Computed values

Q: What does HSE06 with r²SCAN's spin-orbit shift give for WSeTe on InSe?
A: The calculated band gap of the bottom layer is 2.39 eV and the calculated band gap of the top layer is 1.49 eV.

Q: What does HSE06 with r²SCAN's spin-orbit shift give for a bilayer with BiTeI on top of HfSeS?
A: The calculated band gap of the bottom layer is 1.41 eV and the calculated band gap of the top layer is 1.17 eV.

Task: estimate the HSE06 with r²SCAN's spin-orbit shift result for a bilayer with Ca(OH)2 on top of W0.5Mo0.5S2.
Answer: calculated band gap of the bottom layer 2.05 eV and calculated band gap of the top layer 5.13 eV

Task: estimate the HSE06 with r²SCAN's spin-orbit shift result for a bilayer with Mg(OH)2 on top of WTeS.
Answer: calculated band gap of the bottom layer 1.65 eV and calculated band gap of the top layer 4.69 eV